Calculated properties

According to DD-r2SCANH with spin-orbit coupling, α-PbO2-type SnO₂ has an excess of the least direct gap over the band gap by DD-r2SCANH of 0.00 eV.